Computed values

[r²SCAN] Cu2HfTeSeS (C2/m): r.m.s. amplitude of vibration of copper parallel to the a axis at 298 K = 0.120 Å, r.m.s. amplitude of vibration of copper parallel to the b axis at 298 K = 0.118 Å, root-mean-square displacement of copper along the c axis at 298 K = 0.116 Å, r.m.s. amplitude of vibration of hafnium parallel to the a axis at 298 K = 0.086 Å, r.m.s. amplitude of vibration of hafnium parallel to the b axis at 298 K = 0.088 Å, root-mean-square displacement of hafnium along the c axis at 298 K = 0.092 Å
[r²SCAN] Ba4SrSn5O15 (P4/mmm): ab-plane hole mass = 1.9 m_e, hole effective mass along c = 7.4 m_e
[r2SCAN+rVV10] melt-quenched amorphous (In0.94Ga0.06)2O3 (remark: a learned potential made the glass): gravimetric density = 6.721 g/cm^3, Young's modulus of elasticity = 101.470 GPa, average cation coordination number = 5.462, avg. bond length = 2.141 Å, formation energy = -1.776 eV per atom
[r2SCAN+rVV10] melt-quenched amorphous tin hafnium indium oxide (Hf/(Sn+Hf+In) = 0.15, In/(Sn+Hf+In) = 0.05) (remark: a learned potential made the glass): specific mass = 7.03 g/cm^3
[GGA-PBEsol] Ag3Cu (P4/mmm): atomic volume = 15.4 Å3/atom
[HSE] Tl4As2S5 (Cm): theoretical direct band gap = 1.92 eV
[r²SCAN] Ba10Ag4Au (R-3m): atomic volume = 44.2 Å3/atom
[r²SCAN] La2MgPd3Sn4 (P-4m2): density of states at the Fermi energy = 0.39 per eV per atom